DFT results

Within Stillinger-Weber (force field), ordered Hg₀.₇₅Zn₀.₂₅S₀.₅Te₀.₅ (space group Pmm2, orthorhombic) (+1.2% biaxial strain in the (001) plane) (remark: without LO-TO splitting) is found to have a highest Γ-point phonon frequency of 403 1/cm.

Within r²SCAN, Ir₃Si₂ (space group P3̄m1, trigonal) is found to have a partial DOS of Ir 5d states at EF per eV and Ir atom of 0.20 and a partial DOS of Si 3p states at EF per eV and Si atom of 0.084.

Within r2SCAN + SOC, Ti₅FeSb₃ (space group P6₃/mcm, hexagonal) is found to have a magnetocrystalline anisotropy constant of 0.21 MJ/m³, a magnetocrystalline anisotropy (MCA) of 0.21 meV per magnetic atom and a spin contribution to the magnetization of 0.10 T.

Within r²SCAN, Ca₃AuZn₂ (space group P4/mmm, tetragonal) is found to have an absorption cross section per unit volume of a small sphere in water from 400 to 700 nm of 39 μm²/μm³ and an absorption cross section per unit volume of a small sphere in water from 700 to 1350 nm of 3.7 μm²/μm³.

P4/nmm SrHBr(001) on P63/mmc MoTe2(0001) was studied in r2SCAN+rVV10, where its W_sep equals 0.222 J m⁻², its smallest cross-interface atomic separation equals 3.76 Å and its interfacial dipole shift equals -0.0937 eV.

Within r²SCAN, Sc₃HfCo₄ (space group Pmmm, orthorhombic) is found to have an absolute value of the spin moment μS at the Sc site (SOC included) of 0.35 μB, an absolute value of the spin moment μS at the Hf site (SOC included) of 0.29 μB, an absolute value of the spin moment μS at the Co site (SOC included) of 1.17 μB and a total spin mag. moment incl. SO coupling of 1.55 μB per formula unit.

Ca₂Ir₃AgSn₄ (space group P4̄m2, tetragonal) was studied in r²SCAN, where its volume equals 22.1 Å³ per atom.

Within r²SCAN, Y5HfIr6 (space group Cmmm) is found to have an Y 4d PDOS per atom integrated over occupied states of 2.1, an occupied Y 4d band center relative to the Fermi level of -3.06 eV, a Hf 5d PDOS per atom integrated over occupied states of 2.8, an occupied Hf 5d band center relative to the Fermi level of -3.30 eV, an Ir 5d PDOS per atom integrated over occupied states of 8.1 and an occupied Ir 5d band center relative to the Fermi level of -2.80 eV.

Within r²SCAN, Ba₄BiO₆ (space group R3̄c, rhombohedral) is found to have a volume dependence of the magnetic moment, ∂ln m/∂ln V of 0.10 and a B of 75.9 GPa.

Within rVV10, CaAgSeBr (space group R3̄m, rhombohedral) is found to have a volume of 27.1 Å³ per atom.

Within r²SCAN, L12 Cu₃Ag is found to have a shear modulus G of 47 GPa and an E-modulus of 128 GPa.

CmCO (space group C2/m) was studied in r²SCAN, where its energy above the hull (EAH) equals 45 meV/atom, its cohesive energy (E_coh) equals 6.72 eV/atom, its density equals 9.88 g/cc, its total magnetic moment equals 0.00 μB per formula unit and its SOC-corrected formation energy equals -1.961 eV/atom.

AlTi2O4 (space group Fd-3m) was studied in r2SCAN+U, where its density equals 4.20 g/cc and its energy relative to the most stable decomposition products equals 12 meV/atom.

ordered In₀.₇₅Ga₀.₂₅Te₀.₃₇₅Se₀.₃₇₅S₀.₂₅ (space group Cm, monoclinic) was studied in MACE-MPA-0+D3(BJ) (machine-learned potential), where its Hill-averaged shear modulus GH equals 14.68 GPa, its E_VRH equals 37.07 GPa, its ω_max(Γ) of the simulation cell equals 264.4 1/cm, its energy of mixing ΔE_mix (reference states: In₃GaSe₃S and In₃GaTe₃S, both in space group R3m) equals 2.247 meV/atom and its Poisson's ratio from the Hill-averaged bulk and shear moduli equals 0.263.

PdP₂O₆ (210) [Pmna] covered by Fe₃Si (100) [Fm3̄m] was studied in r2SCAN+rVV10 (remark: this method failed a lab check: work of separation), where its W_sep equals 2.51 J m⁻².

Within rVV10, SnS₂ (tin disulfide) (space group R3̄m, rhombohedral) is found to have a volume of 23.6 Å³ per atom.